DFT results

DFT-HSE06 run on NaAcS2 (space group I41/amd, no. 141) finished: unit cell volume (16 atoms) = 445.8 Å³, volume per atom = 27.86 Å³